1. CsAcMgPoTe2 [Cmcm, orthorhombic]: r2SCAN calculated energy band gap 2.5 eV
2. NaNi2Mo2O10H3 [C2/m]: r²SCAN+U maximum local magnetic moment 1.71 μ_B, magnetization 0.00 T, E(lowest non-FM order) − E(FM) -4 meV per magnetic atom
3. KCuS [Pnma, orthorhombic], temperature: 300: Boltzmann equation in PET-MAD, on a structure that the potential relaxed and DFT didn't average phonon thermal conductivity at 300 K from Boltzmann transport with an ML potential 1.14 W/(m K), lattice contribution to the thermal conductivity at 300 K, maximum over all directions (Boltzmann transport, machine-learnt potential) 1.86 W/(m K), lattice contribution to the thermal conductivity at 300 K, minimized over direction (Boltzmann equation, ML interatomic potential) 0.63 W/(m K), anisotropy factor κ_lat(max)/κ_lat(min) at T = 300 K from the BTE with MLIP force constants 2.94, direction-averaged LTC in the isotopically pure limit at 300 K (MLP-based phonon BTE) 1.14 W/(m K), average phonon linewidth-to-frequency ratio at 300 K from the Boltzmann transport equation with a machine-learned interatomic potential 5.2 %
4. alpha-NaVO2, +3% biaxial strain in the (001) plane: SevenNet-l3i5+D3(BJ) (machine-learned potential) (remark: not the ground state) strain energy 13.30 meV per atom, half-trace of the in-plane stress tensor (compression negative) 6.520 GPa
5. LiBeSb [R3m]: r²SCAN+rVV10 heat of formation -0.3 eV/atom
6. Ba3MoN3 [P63/m, hexagonal]: r²SCAN+rVV10 ρ_calc 5.43 g/cm³, ΔE vs. competing phases 17 meV per atom, total DOS at the Fermi energy 0.14 per eV per atom
7. LiRe2Al2 [I4/mmm, tetragonal]: r²SCAN+rVV10 net magnetization 0.0 μB/atom
8. TiAsTe [Immm, orthorhombic]: r2SCAN transport spin polarisation P_t (negative for minority spin) 0.0 %